Calculated properties

| Formula | Symmetry | Theory | Result |
|---|---|---|---|
| B19 CuNiTi2 | Pmm2, No. 25 | DFT (r2SCAN) | unit-cell volume (Z = 1) 54.64 Å³ |
| Al2Te3 | Imm2, No. 44 | DFT (PBEsol) | unit-cell volume (10 atoms) 312.9 Å³ |
| Pt4Pd3Ru | I4/mmm, No. 139 | DFT (r2SCAN) | unit-cell volume (Z = 2) 240.2 Å³ |
| AlB2-type TaB2 | P6/mmm | DFT (PBE) | unit-cell volume (Z = 1) 27.69 Å³ |
| NaCsSe | P4/nmm | PET-MAD-S 1.6 (machine-learned potential) | unit-cell volume (6 atoms) 230.4 Å³ |
| SnCdNa2 | P6_3/mmc, No. 194 | DFT (r2SCAN) | unit-cell volume 216.2 Å³; number of atoms in the cell 8 |
| AgPdV2S4 | P-3m1, No. 164 | PET-MAD-S 1.6 (machine-learned potential) | unit-cell volume 132.1 Å³; number of atoms in the cell 8 |
| CdCu3SbS5 | C222_1, No. 20 | r2SCAN+rVV10 | unit-cell volume 811.2 Å³; number of atoms in the cell 40; volume per atom 20.28 Å³ |
| VHf2Te6 | C2/m, No. 12 | r2SCAN+D3(BJ)-ATM | unit-cell volume (18 atoms) 543.5 Å³ |
| CSi3 | Imm2, No. 44 | PET-OMat-S (machine-learned potential) | unit-cell volume 242.3 Å³; number of formula units Z 4; volume per atom 15.14 Å³ |
| Pb2MgGe2S5 | R3m, No. 160 | hybrid DFT (HSE06) | unit-cell volume (hexagonal axes, 30 atoms) 658.9 Å³; volume per atom 21.96 Å³ |
| ZnMgCa2N2I2 | Cmm2, No. 35 | DFT (PBEsol) | unit-cell volume (16 atoms) 387.3 Å³; volume per atom 24.20 Å³ |
| ScCsS2 | R3m, No. 160 | r2SCAN+rVV10 | unit-cell volume (hexagonal axes, 12 atoms) 306.7 Å³ |
| Mg3La3Pt2Zn | P-62m | PET-OMat-S (machine-learned potential) | unit-cell volume (9 atoms) 218.7 Å³ |
| Fe2S3 | R-3c, No. 167 | DFT (PBEsol) | unit-cell volume (hexagonal axes, Z = 6) 397.4 Å³ |
| WSe3 | Cmcm, No. 63 | rVV10 | unit-cell volume (16 atoms) 412.8 Å³ |
| Ga4NdLa3O12 | Pm, No. 6 | hybrid DFT (HSE06) | unit-cell volume 234.8 Å³; number of formula units Z 1 |
| PdSnF6 | R-3m | SevenNet-l3i5 (machine-learned potential) | unit-cell volume (hexagonal axes) 315.7 Å³; number of formula units Z 3; volume per atom 13.16 Å³ |
| SiSSe | I-4m2, No. 119 | MACE-MPA-0+D3(BJ) (machine-learned potential) | unit-cell volume (Z = 8) 553.2 Å³ |
| SrPtNi4 | P-6m2 | DFT (PBEsol) | unit-cell volume 89.24 Å³; number of formula units Z 1 |
| GaGeP | P3m1, No. 156 | hybrid DFT (HSE06) | unit-cell volume 127.7 Å³; number of atoms in the cell 6; volume per atom 21.29 Å³ |
| Li4RhH4 | I4/m | DFT (PBEsol) | unit-cell volume (18 atoms) 158.9 Å³; volume per atom 8.827 Å³ |
| GeV2MoO10 | P4/n, No. 85 | r2SCAN+U | unit-cell volume 351.7 Å³; number of atoms in the cell 28; volume per atom 12.56 Å³ |
| Ni5CuAl4 | P4/mmm | BEEF-vdW | unit-cell volume 120.6 Å³; number of atoms in the cell 10 |